Calculations on Rb2PtTe2 (space group Immm) with HSEsol yield a unit cell volume of 340.7 Å³ and a number of atoms in the cell of 10.
With r²SCAN+U, we obtain for Fe₃V₂W(PO₄)₆ (space group R3, No. 146) a conventional cell volume (hexagonal axes) of 1325 Å³ and a number of atoms in the cell of 108.
Calculations on B₃Se₂S₃I₄ (space group P2/m, No. 10) with r²SCAN+rVV10 yield a cell volume of 1471 Å³ and a number of formula units Z of 4.
With PBEsol, we obtain for AuCoAs (space group P6̄2m, No. 189) a cell volume V (Z = 3) of 134.6 Å³.
Calculations on orthorhombic perovskite NaMgF₃ with PBE0 yield a unit cell volume of 226.4 Å³ and a number of formula units Z of 4.
Calculations on BaMgNi5P2 (space group P4/mmm) with PET-MAD-S 1.6 (machine-learned potential) yield a conventional cell volume (Z = 1) of 140.0 Å³ and a volume per atom of 15.56 Å³.
With r²SCAN, we obtain for YAuSe₂ (space group Ama2, No. 40) a unit cell volume of 382.6 Å³, a number of formula units Z of 4 and a volume per atom of 23.91 Å³.
With r²SCAN, we obtain for LiAg₂VO₄ (space group P2₁/c, No. 14) a volume of the unit cell (32 atoms) of 419.8 Å³.